First-principles data

triclinic CdF8HgNa2 (No. 2) was studied in r2SCAN, where its heat of formation equals -2.04 eV atom⁻¹.